Calculations on double perovskite Ba2CoMoO6 with DFT (PBEsol) yield a conventional cell volume of 509.6 Å³, a number of formula units Z of 4 and a volume per atom of 12.74 Å³.
Calculations on SnSb2Te4 in R-3m, #166 with rev-vdW-DF2 yield a conventional cell volume (hexagonal axes, 21 atoms) of 684.3 Å³.
With EAM (force field), we obtain for C14 Laves phase TiFe2 in P63/mmc a conventional cell volume of 159.2 Å³, a number of atoms in the cell of 12 and a volume per atom of 13.27 Å³.
Calculations on Ca8As5P in I-4, #82 with r2SCAN+rVV10 yield a conventional cell volume of 693.0 Å³ and a number of formula units Z of 2.
Calculations on ScTaAl4 in F-43m, #216 with PET-OMat-S (machine-learned potential) yield a conventional cell volume of 402.9 Å³ and a number of atoms in the cell of 24.
With DFT (PBEsol), we obtain for Sc2CuAl3 in R-3m, #166 a conventional cell volume (hexagonal axes) of 302.2 Å³, a number of formula units Z of 3 and a volume per atom of 16.79 Å³.
With MACE-MPA-0 (machine-learned potential), we obtain for VTaCSi in R3m, #160 a conventional cell volume (hexagonal axes) of 156.1 Å³ and a number of formula units Z of 3.
With PET-OMat-S (machine-learned potential), we obtain for zinc-blende SiGe a conventional cell volume of 175.6 Å³, a number of formula units Z of 4 and a volume per atom of 21.95 Å³.
With PET-OMAD-S (machine-learned potential), we obtain for bcc titanium a conventional cell volume of 33.01 Å³, a number of atoms in the cell of 2 and a volume per atom of 16.51 Å³.
With MACE-MPA-0 (machine-learned potential), we obtain for Mg7Cd in P-6m2, #187 a conventional cell volume of 179.4 Å³ and a number of formula units Z of 1.
With revTPSS, we obtain for PtPd in P63/mmc, #194 a conventional cell volume (4 atoms) of 59.14 Å³.
With DFT (PBEsol), we obtain for MgBeSbH in P3m1, #156 a conventional cell volume of 60.71 Å³ and a number of atoms in the cell of 4.
Calculations on Re3Ga in I4/mmm, #139 with PET-OMat-S (machine-learned potential) yield a conventional cell volume (8 atoms) of 119.5 Å³.
With DFT (r2SCAN), we obtain for HfGe2TiO8 in Imm2, #44 a conventional cell volume of 250.3 Å³ and a number of formula units Z of 2.
With DFT (r2SCAN), we obtain for Pd7Al in I4/mmm a conventional cell volume (Z = 2) of 235.7 Å³ and a volume per atom of 14.73 Å³.
With MACE-MPA-0 (machine-learned potential), we obtain for fcc elemental iron (remark: not the ground state) a conventional cell volume of 41.18 Å³ and a number of atoms in the cell of 4.
With r2SCAN+rVV10, we obtain for CsPuSeS in R3m, #160 a conventional cell volume (hexagonal axes) of 383.5 Å³ and a number of formula units Z of 3.
With r2SCAN+U, we obtain for lead cobalt tungstate in C2/m, #12 a conventional cell volume (Z = 2) of 255.8 Å³ and a volume per atom of 12.79 Å³.
With DFT (PBEsol), we obtain for scandium orthotantalate in Pc, #7 a conventional cell volume (12 atoms) of 129.0 Å³.
Calculations on Pt2NiAg in P4/mmm, #123 with DFT (PBEsol) yield a conventional cell volume of 57.12 Å³ and a number of atoms in the cell of 4.
With r2SCAN+rVV10, we obtain for Sn4SBr6 in C2/m, #12 a conventional cell volume (44 atoms) of 1331 Å³.
Calculations on W3ReN8 in P-6m2 with DFT (r2SCAN) yield a conventional cell volume of 114.0 Å³ and a number of atoms in the cell of 12.
With DFT (LDA), we obtain for ordered Al0.5In0.5P0.75Sb0.25 in Pmm2, #25 a conventional cell volume (8 atoms) of 192.9 Å³.
With hybrid DFT (HSE06), we obtain for Al4Ti3O12 in R-3, #148 a conventional cell volume (hexagonal axes, Z = 3) of 528.6 Å³.